Simulation summary

Task: estimate the r2SCAN result for AsBaO8PZr in Cm ((001) in-plane biaxial strain of -0.8%) (remark: without LO-TO splitting).
Answer: highest zone-center phonon frequency 1148 cm-1